At the r2SCAN+rVV10 level, orthorhombic CPa$_2$S$_3$ in Pccm, #49 shows a unit cell volume (Z = 2) of 231.5 Å³.
According to PET-OMAD-S (machine-learned potential), tetragonal RhTa$_2$ in I4/mcm, #140 has a volume of the unit cell (12 atoms) of 199.7 Å³.
According to AM05, tetragonal HfSiZn$_2$ in P4/mmm, #123 has a unit cell volume of 60.36 Å³ and a number of formula units Z of 1.
According to r²SCAN, triclinic K$_2$Nb$_4$O$_{11}$ in P$\bar{1}$, #2 has a conventional cell volume of 212.8 Å³, a number of atoms in the cell of 17 and a volume per atom of 12.52 Å³.
At the r²SCAN level, monoclinic AgAu$_2$Zn$_2$ in C2/m, #12 shows a cell volume V (10 atoms) of 160.4 Å³ and a volume per atom of 16.04 Å³.
According to HSE06, arsenopyrite-type AsFeSe has a cell volume V of 186.7 Å³, a number of atoms in the cell of 12 and a volume per atom of 15.56 Å³.
According to r²SCAN, Hg3SSeTe in P3m1 has a unit-cell volume (6 atoms) of 182.9 Å³.
According to PBEsol, rhombohedral B$_2$GaO$_6$Sr in R$\bar{3}$, #148 has a unit cell volume (hexagonal axes, Z = 3) of 338.2 Å³.
According to vdW-DF-cx, L10 GaMn in P4/mmm, #123 has a unit-cell volume (2 atoms) of 25.84 Å³.
At the PET-OMat-S+D3(BJ) (machine-learned potential) level, monoclinic HfS$_6$Zr$_2$ in C2/m, #12 shows a unit-cell volume (18 atoms) of 392.6 Å³.
At the PBEsol level, tetragonal N$_3$NbTaTi in I4mm, #107 shows a cell volume V of 121.7 Å³ and a number of formula units Z of 2.
At the r²SCAN level, HgZn3STe3 in R3m shows a unit cell volume (hexagonal axes, 24 atoms) of 668.3 Å³ and a volume per atom of 27.85 Å³.
At the PBEsol level, orthorhombic NSc$_2$Zn in Cmcm, #63 shows a cell volume (Z = 4) of 235.9 Å³.
According to EAM (force field), rhombohedral AgNiPt$_2$ in R$\bar{3}$m, #166 has a unit cell volume (hexagonal axes) of 169.4 Å³, a number of formula units Z of 3 and a volume per atom of 14.12 Å³.
According to r2SCAN+rVV10, monoclinic Cd$_3$SeTe$_2$ in Cc, #9 has a unit cell volume (Z = 4) of 777.4 Å³ and a volume per atom of 32.39 Å³.
According to r²SCAN, tetragonal CuMnNNi$_2$ in P4/mmm, #123 has a cell volume of 53.60 Å³ and a number of formula units Z of 1.
According to PBEsol, monoclinic Ga$_2$Hf$_7$O$_6$ in C2/m, #12 has a unit cell volume of 417.0 Å³, a number of formula units Z of 2 and a volume per atom of 13.90 Å³.
At the PBEsol level, tetragonal Ba$_2$O$_6$TiZr in P4/mmm, #123 shows a unit cell volume of 135.9 Å³, a number of atoms in the cell of 10 and a volume per atom of 13.59 Å³.
According to PBE, Co2Hf5O12 in C2/m has a unit-cell volume (Z = 2) of 506.5 Å³.
At the RPBE level, rhombohedral CGeSi$_6$ in R3, #146 shows a unit cell volume (hexagonal axes, Z = 3) of 393.9 Å³.
According to PBE, RuNbO4 in Cmmm has a cell volume V (Z = 2) of 137.3 Å³.
According to r²SCAN, CsCd2 in Imma has a unit cell volume (Z = 4) of 445.4 Å³.
At the PBEsol level, hexagonal GaLaNi$_2$ in P6$_3$/mmc, #194 shows a unit cell volume of 141.4 Å³ and a number of formula units Z of 2.
At the WC level, hexagonal B$_2$Mn in P6/mmm, #191 shows a cell volume V of 22.50 Å³, a number of atoms in the cell of 3 and a volume per atom of 7.501 Å³.
According to PET-OMat-S (machine-learned potential), monoclinic Ag$_2$CuSn$_2$ in C2/m, #12 has a unit-cell volume of 202.3 Å³ and a number of formula units Z of 2.
At the r2SCAN+rVV10 level, Ba40MoCBi15O15 in Cm shows a unit-cell volume of 4926 Å³ and a number of atoms in the cell of 144.
According to PBEsol, tetragonal Ni$_6$PtSn in P4/mmm, #123 has a unit cell volume of 192.5 Å³ and a number of formula units Z of 2.
At the r2SCAN+rVV10 level, orthorhombic H$_2$MgO$_2$ in Cmc2$_1$, #36 shows a unit cell volume of 152.8 Å³ and a number of formula units Z of 4.
According to PBEsol, tetragonal Au$_{12}$InSn$_2$ in I4/m, #87 has a cell volume V (30 atoms) of 538.7 Å³.
At the r²SCAN level, tetragonal FHSr$_2$Te in I$\bar{4}$m2, #119 shows a volume of the unit cell of 227.1 Å³ and a number of formula units Z of 2.
At the r2SCAN+rVV10 level, Mo4SSe3Te4 in Cm shows a unit cell volume of 551.5 Å³ and a number of formula units Z of 2.
According to PBE, monoclinic B$_2$O$_6$RbSb in Cc, #9 has a unit cell volume (Z = 4) of 537.2 Å³.